## HgRhF6 [R-3]
HISS results
remark: other calculations of this phase find no net moment
net magnetic moment: 1.00 μB per formula unit

## CaNpF6 [Pmn21]
r²SCAN results
remark: the magnetic order is undecided
total spin moment: 3.00 μB/formula unit

## AlN [Fm-3m]
r²SCAN results
total spin moment: 0.00 μB per formula unit

## CoRh₄ [No. 87]
r²SCAN results
remark: another spin order may be lower
total magnetic moment: 3.57 μB/formula unit